EuHfO3 (Imma) by r2SCAN shifted to the HSE06 gap → calculated onset–gap separation (E$_{onset}$ − E$_{gap}$) 0.04 eV, direct absorption edge (α = 10 μm⁻¹) 3.14 eV, direct optical absorption coefficient α at λ = 589 nm 0.00 per μm, ideal solar conversion efficiency of a 0.5 micron thick PV cell without phonon-assisted absorption 17.4 %
Ca3WO6 (R-3), N on O's site, site 18f at 0.03 0.18 0.9, in the growth that favours it most by r2SCAN with HSE06 band edges → formation energy (E$_{F}$ = E$_{g}$/2) 2.11 eV